First-principles data

formula	space group	method	result
HgBe7S6Te2	P3m1	GGA-PBEsol	cell volume 277.0 Å³; number of atoms in the cell 16
Sn₄AsSe₃	I4/mmm, #139	r2SCAN+rVV10	cell volume 413.1 Å³; number of atoms in the cell 16; volume per atom 25.82 Å³
AcNiPuS₄	P-1, #2	r²SCAN	volume of the conventional unit cell (14 atoms) 312.5 Å³
Cs₃RbGa₄S₈	C2, #5	GGA-PBE	volume of the conventional unit cell 1040 Å³; number of formula units Z 2
Ca₃Sb₂	P2₁3, #198	r2SCAN+rVV10	cell volume 764.8 Å³; number of formula units Z 4
orthorhombic PtSi	Pnma	GGA-PBE	cell volume (8 atoms) 123.1 Å³
PrAgZnAs2	P3m1	r²SCAN	unit cell volume (5 atoms) 112.0 Å³; volume per atom 22.41 Å³
SnMoO₄F₂	P-1, #2	r2SCAN+rVV10	unit-cell volume (Z = 2) 208.2 Å³
Sr₂N₂F	C2/c, #15	vdW-DF3-opt2	unit cell volume 353.4 Å³; number of atoms in the cell 20; volume per atom 17.67 Å³
CuBSe₂	P-4m2, #115	r2SCAN+rVV10	unit cell volume (Z = 1) 67.24 Å³; volume per atom 16.81 Å³
Li₂B₄O₇	I4₁cd, #110	r²SCAN	cell volume V (104 atoms) 933.9 Å³
LuN	Fm-3m	GGA-PBE	unit-cell volume (8 atoms) 108.0 Å³; volume per atom 13.50 Å³
Li₂GaPTe	P4/mmm, #123	r²SCAN	volume of the unit cell 100.3 Å³; number of atoms in the cell 5
Gd₃Pd₄	R-3, #148	r²SCAN	conventional cell volume (hexagonal axes, 42 atoms) 884.5 Å³
TiCr₃Pd₁₂	P4/mmm, #123	r²SCAN	volume of the conventional unit cell 236.2 Å³; number of formula units Z 1; volume per atom 14.76 Å³
Sr₂SbAs₅	Cm, #8	SevenNet-l3i5 (machine-learned potential)	unit cell volume 443.6 Å³; number of atoms in the cell 16